DFT results

I41/a SrMoO4(112) on Cmc21 K2S3(010) by r2SCAN+rVV10 → work of separation 0.91 J/m², shortest distance across 2.62 Å, interface dipole 0.20 eV
Cmc21 BaZnF4(010) on I-42d CuInSe2(110) by r2SCAN+rVV10 → work of separation 0.548 J/m², shortest distance across 2.25 Å, interface dipole -0.757 eV
Fm-3m PbS(110) on P42/mnm MnF2(100) by r2SCAN+rVV10 → work of separation 0.48 J/m², shortest distance across 2.42 Å, interface dipole -1.41 eV
Ba2OTe(001) with a HfB12(100) overlayer by r2SCAN+rVV10 (remark: this method failed a lab check: work of separation) → work of separation 1.18 J/m²
PtGe2(010) with a TaSb2(20-1) overlayer by r2SCAN+rVV10 → work of separation 1.67 J/m², shortest distance across 2.56 Å, contact potential 0.31 eV
P6/mmm YGa2(0001) on F-43m InAs(111)A by r2SCAN+rVV10 (remark: this method failed a lab check: work of separation) → work of separation 2.23 J/m²
RuS2(100) with a Cu2WS4(001) overlayer by r2SCAN+rVV10 → work of separation 0.93 J/m², shortest distance across 2.45 Å, interface dipole -0.09 eV
Ti6O(0001) with a NiSi2(111) overlayer by r2SCAN+rVV10 → work of separation 3.81 J/m², shortest distance across 2.42 Å, contact potential 0.08 eV
R-3m MgCN2(01-12) on P21/c Ba3P14(010) by r2SCAN+rVV10 → work of separation 0.400 J/m², shortest distance across 2.66 Å, interface dipole -0.639 eV
Ag(001)/WO3(−101) interface by r2SCAN+rVV10 (remark: this method failed a lab check: a work of adhesion's change between two substrates) → work of separation 0.720 J/m², work of adhesion (at most twice the metal's surface energy) 0.718 J/m², contact angle 116 degrees
Fm-3m Na2O(110) on Cmce LaOS(201) by r2SCAN+rVV10 → work of separation 0.99 J/m², shortest distance across 2.20 Å, interface dipole -0.61 eV
TaGe2(0001) with an Au(111) overlayer by r2SCAN+rVV10 → work of separation 2.32 J/m², shortest distance across 2.74 Å, contact potential 0.776 eV
P(010) with an InGa3N4(010) [wurtzite (11-20)] overlayer by r2SCAN+rVV10 → work of separation 0.601 J/m², shortest distance across 1.72 Å, interface dipole -0.127 eV
rhombohedral Al2O3(0001) with a CsN3(110) overlayer by r2SCAN+rVV10 → work of separation 0.895 J/m², shortest distance across 1.89 Å, interface dipole -2.05 eV
RuAl(110)/Ti-terminated Ti2SC(0001) interface by r2SCAN+rVV10 → work of separation 4.65 J/m², work of adhesion (at most twice the metal's surface energy) 4.65 J/m², contact angle 44.0 degrees, spacing 2.29 Å
ErSb(100) with a hexagonal C(0001) overlayer by r2SCAN+rVV10 → work of separation 0.310 J/m², shortest distance across 3.94 Å, contact potential 0.283 eV